Simulation summary

GeSiO4 [Cmmm], at 4 GPa by r2SCAN → largest Ge–ligand distance in the first coordination shell 1.904 Å, (V − V0)/V0 -1.391 %